First-principles data

| formula | symmetry | method | result | experimental value |
|---|---|---|---|---|
| Zn2P4O12·8H2O | P-1 | DFT (r2SCAN) | energy above hull 22 meV/atom; cohesive energy 4.19 eV/atom; density 2.44 g/cm³ | - |
| Ca3Ga2Si3O12 garnet | - | DFT (r2SCAN) | energy above hull 0.0 meV/atom; cohesive energy 6.00 eV/atom; density 4.14 g/cm³ | - |
| barium tin oxide | No. 148 | DFT (r2SCAN) | energy above hull 113 meV/atom; cohesive energy 5.11 eV/atom; density 6.24 g/cm³; formation energy with spin-orbit coupling -2.346 eV/atom | BaSnO3 (cubic, Pm-3m): density 7.24 g/cm³ (298 K) |
| Ra2Pu2O7 | Imma | r²SCAN+U | energy above hull 5 meV/atom; density 9.00 g/cm³ | - |
| In2Te3 | I41md | r²SCAN+rVV10 | energy above hull 39 meV/atom; cohesive energy 2.94 eV/atom; density 5.03 g/cm³; formation energy with spin-orbit coupling -0.377 eV/atom | In2Te3 (F-43m): cohesive energy 2.72 eV per atom (heats of formation); In2Te3 (ZnS type, F-43m): formation enthalpy -199 kJ/mol (298 K); In2Te3 (fcc, F-43m): density 5.78 g/cm³ |
| C6H6N4NiS2 | No. 19 | r²SCAN+rVV10 | energy above hull 266 meV/atom; cohesive energy 4.74 eV/atom; density 1.83 g/cm³ | - |
| RbAc2AgS4 | No. 63 | r²SCAN+rVV10 | energy above hull 19 meV/atom; cohesive energy 4.91 eV/atom; density 5.49 g/cm³; formation energy with spin-orbit coupling -1.913 eV/atom | - |
| LaNb3O9 | No. 5 | DFT (r2SCAN) | energy above hull 25 meV/atom; cohesive energy 6.87 eV/atom; density 5.05 g/cm³ | - |
| calcium pyrovanadate | No. 2 | DFT (r2SCAN) | energy above hull 0.0 meV/atom; cohesive energy 6.05 eV/atom; density 3.38 g/cm³ | - |
| NH4F | P63mc | r²SCAN+rVV10 | energy above hull 11 meV/atom; cohesive energy 3.46 eV/atom; density 1.02 g/cm³ | density 1.0092 g/cm³ (wurtzite (B4)) |
| K2BeSe2 | No. 72 | r²SCAN+rVV10 | energy above hull 0.0 meV/atom; cohesive energy 3.47 eV/atom; density 3.11 g/cm³ | - |
| ordered Mg2Sn0.5Ge0.5 | No. 123 | DFT (r2SCAN) | energy above hull 17 meV/atom; cohesive energy 2.62 eV/atom; density 3.38 g/cm³; formation energy with spin-orbit coupling -0.289 eV/atom | - |
| KCoUN3 | P21/m | DFT (r2SCAN) | energy above hull 79 meV/atom; cohesive energy 5.01 eV/atom; density 6.18 g/cm³; formation energy with spin-orbit coupling -0.809 eV/atom | - |
| vanadium tetrafluoride | No. 139 | r²SCAN+U+rVV10 | energy above hull 0.0 meV/atom; density 3.60 g/cm³ | VF4 (P21/m): density 3.15 g/cm³ |
| FeGa2SeS3 | P1 | DFT (r2SCAN) | energy above hull 15 meV/atom; cohesive energy 3.81 eV/atom; density 4.00 g/cm³ | - |
| Ba3TiS5 | No. 140 | r²SCAN+rVV10 | energy above hull 0.0 meV/atom; cohesive energy 5.22 eV/atom; density 4.19 g/cm³ | - |
| RbKCuAs | P21/m | r²SCAN+rVV10 | energy above hull 0.0 meV/atom; cohesive energy 2.67 eV/atom; density 3.83 g/cm³ | - |
| NaRuH2Cl8 | No. 12 | r²SCAN+rVV10 | energy above hull 7 meV/atom; cohesive energy 2.83 eV/atom; density 2.54 g/cm³ | - |
| Ba2MgSnS5 | Cmc21 | r²SCAN+rVV10 | energy above hull 72 meV/atom; cohesive energy 4.42 eV/atom; density 4.12 g/cm³; formation energy with spin-orbit coupling -1.631 eV/atom | - |
| BaGe2P2 | No. 105 | DFT (r2SCAN) | energy above hull 0.0 meV/atom; cohesive energy 3.94 eV/atom; density 4.57 g/cm³ | density 4.6 g/cm³ (single crystal, measured density) |
| Na4(O2)F6 | No. 2 | DFT (r2SCAN) | energy above hull 76 meV/atom; cohesive energy 3.19 eV/atom; density 2.49 g/cm³ | - |
| Tl2HgNp3O12 | C2/m | DFT (r2SCAN) | energy above hull 54 meV/atom; cohesive energy 5.06 eV/atom; density 7.78 g/cm³; formation energy with spin-orbit coupling -2.207 eV/atom | - |
| Tl8Br4Cl3F | C2/m | r²SCAN+rVV10 | energy above hull 59 meV/atom; cohesive energy 2.96 eV/atom; density 6.66 g/cm³; formation energy with spin-orbit coupling -1.023 eV/atom | - |
| MnTi4(PO4)6 | R-3 | r²SCAN+U | energy above hull 0.0 meV/atom; density 3.04 g/cm³ | density 3.083 g/cm³ (single crystal, calculated from X-ray cell, X-ray diffraction) |
| Rb2AgHg2Cl8 | C2/m | r²SCAN+rVV10 | energy above hull 13 meV/atom; cohesive energy 2.57 eV/atom; density 4.53 g/cm³; formation energy with spin-orbit coupling -1.274 eV/atom | - |
| NaCrZr2F11 | C2/m | r²SCAN+U | energy above hull 14 meV/atom; density 3.55 g/cm³ | - |
| NaMgMoF6 | No. 163 | r²SCAN+U | energy above hull 21 meV/atom; density 3.61 g/cm³ | - |
| Cs4Rb2SbAs | P-6m2 | r²SCAN+rVV10 | energy above hull 16 meV/atom; cohesive energy 1.83 eV/atom; density 3.87 g/cm³; formation energy with spin-orbit coupling -0.501 eV/atom | - |
| NiSc2GeO6 | No. 146 | r²SCAN+U | energy above hull 67 meV/atom; density 4.99 g/cm³ | - |
| CsLiMoBr6 | No. 5 | r²SCAN+U+rVV10 | energy above hull 94 meV/atom; density 3.70 g/cm³ | - |
| TcSO6F | P21/c | r²SCAN+rVV10 | energy above hull 0.0 meV/atom; cohesive energy 4.53 eV/atom; density 3.44 g/cm³ | - |
| KAgTiF6 | No. 149 | DFT (r2SCAN) | energy above hull 31 meV/atom; cohesive energy 4.56 eV/atom; density 3.31 g/cm³ | - |